- B6Ta2V in R-3m, No. 166: revTPSS (remark: doubtful: it includes the strain energy of another functional's geometry) alloy formation enthalpy from the P6/mmm parent compounds TaB2 and VB2 15.13 meV per atom